* As2Se3 (#164), +2.4% biaxial strain in the (0001) plane, other dimensions held: rev-vdW-DF2 lowest optical phonon frequency at Γ (imaginary shown as negative) 34.53 cm-1
* As2Te1.111Se1.889 (C2/m), random alloy: r2SCAN+rVV10 average first-neighbour As–Te interatomic distance 2.80 angstrom, average first-neighbour As–Se interatomic distance 2.63 angstrom
* monolayer SnSe2 in contact with Au(110): r2SCAN+rVV10 with HSE06 band edges (remark: this method failed a lab check: a barrier's change between two contacts, against spectra) ΦBn 0.0405 eV, ΦBp 1.39 eV
* YGe2TaO8 (#119): CHGNet 0.3.0 (machine-learned potential) volume per atom 12 Å³ per atom
* FeNaRb2Br6 (#71), spins 120° spiral: B3LYP calculated band gap 2.5 eV
* AlSc2 (#194): revPBE volume per atom 22 Å³ per atom
* Al4Pd3La2Si (#115): r2SCAN imaginary part of the interband dielectric function at 3 eV 8.0, imaginary part of the interband dielectric function at 5 eV 7.7
* PdSe6Br2 (#2), at 600 K: r2SCAN+rVV10 median heat-carrier speed in the least thermally conductive direction 0.84 km/s, τ_median of heat carriers along the axis of smallest κ 3.2 ps
* BaScCuS3 (Cmcm), P substituting for S (6-fold site), 1 in 18: PBEsol substitution energy E_sub 2.5 eV
* ordered Mg0.2Cd0.8Se (#160), +2.4% biaxial strain in the (0001) plane: HISS calculated band gap 2.0 eV
* SnPt2Pd6 (#12): r2SCAN calculated band gap in the presence of spin-orbit coupling 0.00 eV
* orthorhombic CrLi3F6: r2SCAN+U and HSE06 (remark: signs depend on the cell's orientation) piezoelectric modulus d15 1.1 pC/N, piezoelectric modulus d24 -3.9 pC/N, piezoelectric modulus d31 -0.3 pC/N, piezoelectric modulus d32 -0.9 pC/N, piezoelectric modulus d33 0.3 pC/N